Formula & Space group & System & Theory & Result \\
\hline
TaCa4N4 & P-1 & temperature: 300 K & r²SCAN & a-axis lattice thermal conductivity 5.1 W/(m K); κ_lat (b axis) 4.9 W/(m K); lattice thermal conductivity along [001] 4.6 W/(m K) \\
Na5AlP2O8F2 & P-3 & temperature: 300 K & r²SCAN & a-axis lattice thermal conductivity 1.3 W/(m K); κ_lat (b axis) 1.3 W/(m K); lattice thermal conductivity along [001] 1.4 W/(m K) \\
SrFe3P4O14 & P21/c & temperature: 300 K & r2SCAN+U & lattice thermal conductivity κL 3.0 W/(m K); lattice thermal conductivity κ_pure of isotopically pure material 3.0 W/(m K); phonon thermal conductivity for a grain size of 100 nm 2.3 W/(m K); lattice thermal diffusivity (D_lat) 1.3 mm²/s; ρc_v 2.32 MJ/(m³ K); specific-heat-weighted anharmonic phonon linewidth in percent of frequency 1.9 \\
MnMgTeO6 & P-31c & temperature: 600 K & r2SCAN+U & lattice thermal conductivity κL 6.1 W/(m K); lattice thermal conductivity κ_pure of isotopically pure material 6.2 W/(m K); phonon thermal conductivity for a grain size of 100 nm 4.7 W/(m K); lattice thermal diffusivity (D_lat) 1.8 mm²/s; ρc_v 3.48 MJ/(m³ K); specific-heat-weighted anharmonic phonon linewidth in percent of frequency 2.3 \\